Simulation summary

Cu$_3$SSe$_3$V (#160) by BLYP (remark: doubtful: it includes the strain energy of another functional's geometry) → formation energy -0.55 eV atom⁻¹
MgTi (#129) by r²SCAN → formation energy 0.03 eV atom⁻¹
GaGeNaO$_4$ (#82) by PBEsol → formation energy -1.85 eV atom⁻¹
C$_2$MoV (#156), 4 + 4 superlattice by PBEsol → formation energy -0.17 eV atom⁻¹